First-principles data

| compound | symmetry | system | method | remark | result |
|---|---|---|---|---|---|
| ZrAg/α-Ga2O3(0001) metal-semiconductor junction | - | - | r2SCAN with HSE06 band edges | this method failed its lab check | n-type Schottky barrier height -0.19 eV; p-type Schottky barrier height 4.82 eV |
| GaAlO3 | R32 | F on O's site, site 9d at 0.32 0 0, in the growth that favours it most | r2SCAN with HSE06 band edges | further charges may be stable | formation energy at the VBM for charge state +1 -2.96 eV; formation energy at the VBM for charge state -1 9.00 eV |
| Sn2NiTe2F2 | No. 115 | - | DFT (r2SCAN) | - | net magnetization 0.00 μ_B/atom |
| SnZrSe2Te2 | No. 164 | - | hybrid DFT (HSE06) | - | N(E) within ~0.4 eV of EF 0.112 states/eV per atom |
| S | P3221 | - | hybrid DFT (HSE06) | - | calculated smallest direct band-gap energy Eg,dir 3.00 eV |
| Cs2BaOs3O12 | R-3m | 189Os Mössbauer spectrum | DFT (r2SCAN) | - | osmium isomer shift δIS (rel. to Ir-189 source) -1.33 mm/s |
| Sc4Ru2LiCu | P4/nmm | 2 + 2 superlattice | DFT (PBEsol) | - | bulk modulus B0 110 GPa |
| UCa2K3Te6 | No. 12 | temperature: 300 K | r2SCAN+rVV10 | - | heat-carrier mean free path (median) 22 nm; median group speed of heat-conducting phonon modes 1.4 km/s; median τph (heat carriers) 15 ps |
| ZnAuBa2N | No. 11 | - | r2SCAN+rVV10 | - | ωp 2.67 eV; root-mean-square Fermi velocity 3.42 ×10⁵ m/s; product of resistivity and mean free path 25.8 ×10⁻¹⁶ Ω m²; ωp,min 1.88 eV; largest principal plasma frequency 3.25 eV; product of resistivity and electron mean free path along the most favourable axis 20.6 ×10⁻¹⁶ Ω m² |
| Cu5Pd5B2 | No. 216 | - | DFT (r2SCAN) | - | reflectivity at 450 nm 56 %; reflectivity at 550 nm 59 %; reflectivity at 633 nm 63 %; reflectivity at 650 nm 64 % |
| Ga4Co5V | No. 123 | - | DFT (r2SCAN) | - | partial DOS of V 3d states at EF per eV and V atom 1.09; partial DOS of Co 3d states at EF per eV and Co atom 0.51; partial DOS of Ga 4s states at EF per eV and Ga atom 0.018; partial DOS of Ga 4p states at EF per eV and Ga atom 0.14 |
| Pd2Ag2SbAs | No. 99 | - | DFT (r2SCAN) | - | density 9.541 g/cm^3; mean NN distance 2.671 angstrom; cell parameter a 3.940 angstrom; unit-cell parameter c 7.009 angstrom; average of the 12 shortest interatomic distances from the Ag site 2.897 angstrom |
| CdCu2Mg | No. 225 | - | DFT-LDA | - | cell volume per atom 14.4 Å³/atom |
| TiBeKS3 | No. 63 | - | DFT (r2SCAN) | - | magnitude of e²qQ/h at the Be site 0.260 MHz; Be NQR frequency ν_NQR (highest line) 0.138 MHz; electric field gradient Vzz at Ti 4.88 ×10²¹ V/m²; Ti-site field-gradient asymmetry parameter 0.45; magnitude of e²qQ/h at the Ti site 29.1 MHz; Ti NQR frequency ν_NQR (highest line) 6.11 MHz |
| Ni7Er3B2 | No. 194 | - | DFT (r2SCAN) | - | ωp 2.68 eV; root-mean-square Fermi velocity 2.68 ×10⁵ m/s; product of resistivity and mean free path 20.0 ×10⁻¹⁶ Ω m²; ωp,min 2.35 eV; largest principal plasma frequency 3.24 eV; product of resistivity and electron mean free path along the most favourable axis 15.6 ×10⁻¹⁶ Ω m² |
| Cu2CaSiS4 | No. 121 | +0.8% uniaxial strain parallel to [100] | SevenNet-l3i5 (machine-learned potential) | - | min. optical phonon freq. at Γ (imag. as negative) 49.73 cm-1 |
| La6N2Se3S | C2/m | - | DFT (r2SCAN) | - | calculated Eg 0.00 eV |
| La6SbAs3P2 | No. 12 | - | r2SCAN+rVV10 | - | bulk modulus B0 70 GPa |
| Al3O3N | No. 62 | electron transport | r2SCAN+SOC | - | max. power factor/τ (T = 300 K) 2.5 ×10¹⁰ W/(m K² s); max. power factor/τ (T = 600 K) 7.1 ×10¹⁰ W/(m K² s); max. power factor/τ (T = 900 K) 13 ×10¹⁰ W/(m K² s) |
| AuRbBrCl2 | No. 12 | - | r2SCAN+rVV10 | - | hole effective mass along [010] 0.32 m₀; effective hole mass along a direction tilted 13° from the c axis 0.51 m₀; hole effective mass mh* at 13° from the (100) normal 1.5 m₀ |
| Al(110)/single-layer antimonene | - | - | r2SCAN+rVV10 | - | unrelaxed work of adhesion 0.741 J/m2; sheet-to-surface distance 2.502 angstrom; contact work function 4.189 eV |
| Pt4Cu3Ga | P4/mmm | - | DFT (r2SCAN) | - | ε2^inter(0.5 eV) 26; ε2^inter(0.75 eV) 32; ε2^inter(1 eV) 39; ε2^inter(1.25 eV) 37; ε2^inter(1.5 eV) 32; ε2^inter(2 eV) 20 |
| UPtKS3 | No. 63 | - | DFT (r2SCAN) | - | K 3p electron count per atom (filled states) 6.0; DOS-weighted average of E − EF over occupied K 3p states -14.27 eV; Pt 5d electron count per atom (filled states) 8.7; DOS-weighted average of E − EF over occupied Pt 5d states -3.21 eV; U 6d electron count per atom (filled states) 2.7; U 5f electron count per atom (filled states) 2.9 |
| PtGeTe4 | No. 12 | - | r2SCAN+rVV10 | - | Bader partial charge averaged over Pt sites -0.41 e; Bader partial charge averaged over Ge sites 0.38 e; Bader partial charge averaged over Te sites 0.01 e |